DFT results

Compound; Space group; observed; Theory; Remark; B/G ratio; P-wave velocity VP [km/s]; Transverse acoustic velocity [km/s]; Average elastic wave velocity vm [km/s]; ΘD [K]; Amorphous limit of the lattice thermal conductivity [W/(m·K)]
tetragonal Sr2PdPt4Si3; P-4m2; -; DFT (r2SCAN); metallic, and in good metals electrons carry most of the heat; 7.34; 3.86; 1.31; 1.49; 167; 0.51
rhombohedral Mg2Pt3Sb; R-3m; -; DFT (r2SCAN); metallic, and in good metals electrons carry most of the heat; 2.58; 4.36; 2.20; 2.47; 280; 0.71
monoclinic potassium bismuth tungstate (KBiW2O8); C2/c; -; DFT (r2SCAN); -; 2.66; 4.26; 2.13; 2.39; 297; 0.82
tetragonal Sr2Pd3CuSi4; P-4m2; -; DFT (r2SCAN); metallic, and in good metals electrons carry most of the heat; 2.31; 5.06; 2.65; 2.96; 335; 0.83
monoclinic LaAlSe2; Pm; -; DFT (r2SCAN); -; 1.58; 4.59; 2.69; 2.98; 304; 0.65
tetragonal Sr4MgFe2O6S2; P-4m2; -; DFT (r2SCAN); -; 1.72; 6.01; 3.44; 3.82; 450; 1.1
zeta-V2O5; C2/m; -; DFT (r2SCAN); -; 1.71; 5.72; 3.28; 3.65; 468; 1.3
tetragonal VFeNiPt; I-4m2; -; DFT (r2SCAN); metallic, and in good metals electrons carry most of the heat; 2.10; 5.24; 2.83; 3.15; 401; 1.1
monoclinic potassium hydrogen disilicate (KSi2O4(OH)); C2/m; -; DFT (r2SCAN); -; 2.02; 4.85; 2.65; 2.95; 367; 0.99
orthorhombic C8H8Cl2N4Zn; Ccce; -; r²SCAN+rVV10; -; 1.96; 4.37; 2.41; 2.68; 353; 1.0
monoclinic Ag4CdGe2S7; Cc; -; DFT (r2SCAN); -; 3.59; 3.90; 1.76; 1.98; 209; 0.52
triclinic C13H13AgN2O2S; P-1; -; r²SCAN+rVV10; -; 1.96; 3.54; 1.95; 2.18; 301; 0.90
cubic YCrF6; Fm-3m; -; r²SCAN+U; -; 2.37; 6.93; 3.60; 4.03; 467; 1.2
tetragonal LaIr2Si2N; I4/mmm; -; DFT (r2SCAN); metallic, and in good metals electrons carry most of the heat; 2.04; 5.70; 3.10; 3.46; 409; 1.0
monoclinic Ba2CaAl2P4; C2/m; -; r²SCAN+rVV10; -; 1.62; 5.11; 2.97; 3.30; 337; 0.72
CaGeO3 wollastonite; P-1; longitudinal speed of sound = 6.01 km/s (wollastonite), transverse speed of sound = 3.31 km/s (wollastonite); DFT (r2SCAN); -; 2.14; 6.22; 3.34; 3.73; 455; 1.2